Calculated properties

Sc$_2$Cu$_3$Zn (space group P$\bar{3}$m1) was studied in PET-OMat-S (machine-learned potential), where its minimum optical phonon frequency ω$_{min}$ at the Γ point (imaginary modes negative) equals 77.24 1/cm. RbIn$_2$MoF$_8$ (space group C2/m) was studied in r²SCAN+U, where its convex hull distance ΔE$_{hull}$ equals 97 meV atom⁻¹ and its D$_{calc}$ equals 4.54 g cm⁻³.